First-principles data

Task: estimate the DFT-r2SCAN result for FeNi6Pt2 (C2/m).
Answer: field gradient Vzz (Fe) 0.61 ×10²¹ V/m² and field gradient's asymmetry (Fe) 0.39